Mg5IrAu2 intermetallic (Pbam, orthorhombic) by r²SCAN => reflectivity at 450 nm 66 %, reflectivity at 550 nm 69 %, reflectivity at 633 nm 68 %, reflectivity at 650 nm 69 %
LaRh3Sn2 (P6/mmm) by r²SCAN => reflectivity at 450 nm 52 %, reflectivity at 550 nm 46 %, reflectivity at 633 nm 66 %, reflectivity at 650 nm 67 %
Ti4Mo3Pt intermetallic (Pmmm, orthorhombic) by r²SCAN => reflectivity at 450 nm 52 %, reflectivity at 550 nm 56 %, reflectivity at 633 nm 59 %, reflectivity at 650 nm 60 %
Ca2Mg3In intermetallic (R-3m, rhombohedral) by r²SCAN => reflectivity at 450 nm 56 %, reflectivity at 550 nm 73 %, reflectivity at 633 nm 76 %, reflectivity at 650 nm 75 %
CaSc2Mg intermetallic (P4mm, tetragonal) by r²SCAN => reflectivity at 450 nm 54 %, reflectivity at 550 nm 59 %, reflectivity at 633 nm 60 %, reflectivity at 650 nm 60 %
Ir5PdAl6 intermetallic (Cmmm, orthorhombic) by r²SCAN => reflectivity at 450 nm 38 %, reflectivity at 550 nm 43 %, reflectivity at 633 nm 49 %, reflectivity at 650 nm 50 %
strontium magnesium indium germanide (SrMgInGe2) (I-4m2, tetragonal) by r²SCAN => reflectivity at 450 nm 56 %, reflectivity at 550 nm 52 %, reflectivity at 633 nm 50 %, reflectivity at 650 nm 49 %
Ta2Rh3Pd3 intermetallic (Pmmm, orthorhombic) by r²SCAN => reflectivity at 450 nm 61 %, reflectivity at 550 nm 60 %, reflectivity at 633 nm 62 %, reflectivity at 650 nm 61 %
Mg3Au intermetallic (P63/mmc, hexagonal) by r²SCAN => reflectivity at 450 nm 70 %, reflectivity at 550 nm 65 %, reflectivity at 633 nm 67 %, reflectivity at 650 nm 68 %
NiPdAs (P-62m) by r²SCAN => reflectivity at 450 nm 50 %, reflectivity at 550 nm 51 %, reflectivity at 633 nm 53 %, reflectivity at 650 nm 53 %
BaPd5Sb2 (Immm) by r²SCAN => reflectivity at 450 nm 45 %, reflectivity at 550 nm 48 %, reflectivity at 633 nm 51 %, reflectivity at 650 nm 51 %
Y3Zr2N4 (P-3m1) by r2SCAN+rVV10 => reflectivity at 450 nm 28 %, reflectivity at 550 nm 55 %, reflectivity at 633 nm 56 %, reflectivity at 650 nm 57 %
MnNi5Zn4 intermetallic (P4/mmm, tetragonal) by r²SCAN => reflectivity at 450 nm 44 %, reflectivity at 550 nm 55 %, reflectivity at 633 nm 60 %, reflectivity at 650 nm 60 %
NiPt3Al2 intermetallic (Cmmm, orthorhombic) by r²SCAN => reflectivity at 450 nm 55 %, reflectivity at 550 nm 64 %, reflectivity at 633 nm 60 %, reflectivity at 650 nm 60 %
ordered SrGa3.5Al0.5 (P-4m2, tetragonal) by r²SCAN => reflectivity at 450 nm 64 %, reflectivity at 550 nm 59 %, reflectivity at 633 nm 58 %, reflectivity at 650 nm 58 %
Sn2PO4 (C2, monoclinic) by r2SCAN+rVV10 => reflectivity at 450 nm 33 %, reflectivity at 550 nm 36 %, reflectivity at 633 nm 38 %, reflectivity at 650 nm 38 %
strontium iridium silicide (Sr2IrSi3) (Fmmm, orthorhombic) by r²SCAN => reflectivity at 450 nm 38 %, reflectivity at 550 nm 41 %, reflectivity at 633 nm 51 %, reflectivity at 650 nm 52 %
Sr2Cu2Ga intermetallic (C2/c, monoclinic) by r²SCAN => reflectivity at 450 nm 56 %, reflectivity at 550 nm 64 %, reflectivity at 633 nm 65 %, reflectivity at 650 nm 65 %
Mg6Ga5 intermetallic (C2/m, monoclinic) by r²SCAN => reflectivity at 450 nm 80 %, reflectivity at 550 nm 79 %, reflectivity at 633 nm 77 %, reflectivity at 650 nm 77 %
Ca2MgCu4 intermetallic (I4/mcm, tetragonal) by r²SCAN => reflectivity at 450 nm 54 %, reflectivity at 550 nm 62 %, reflectivity at 633 nm 64 %, reflectivity at 650 nm 65 %
Ca2Ag4Al5 intermetallic (Immm, orthorhombic) by r²SCAN => reflectivity at 450 nm 56 %, reflectivity at 550 nm 54 %, reflectivity at 633 nm 58 %, reflectivity at 650 nm 59 %
Rh2HfIn intermetallic (P4/mmm, tetragonal) by r²SCAN => reflectivity at 450 nm 39 %, reflectivity at 550 nm 47 %, reflectivity at 633 nm 47 %, reflectivity at 650 nm 47 %
titanium niobium carbide (TiNb2C2) (C2/c, monoclinic) by r²SCAN => reflectivity at 450 nm 42 %, reflectivity at 550 nm 52 %, reflectivity at 633 nm 54 %, reflectivity at 650 nm 54 %
Rh3IrZn4 (P4/mmm) by r²SCAN => reflectivity at 450 nm 49 %, reflectivity at 550 nm 43 %, reflectivity at 633 nm 44 %, reflectivity at 650 nm 47 %